Task: estimate the HSE06 hybrid DFT result for Ag4Cd2GeS8Si [Pm, No. 6] (+2% biaxial strain in the (001) plane).
Answer: maximum distance from Si to its first-shell neighbors 2.149 angstrom and lattice strain Δd/d0 of the (001) planes -2.172 %

Q: What does HSE06 hybrid DFT give for ordered Ge0.375Sn0.375Si0.25 [Cm, No. 8] (+1% biaxial strain in the (001) plane)?
A: The maximum distance from Si to its first-shell neighbors is 2.635 angstrom and the lattice strain Δd/d0 of the (001) planes is -0.782 %.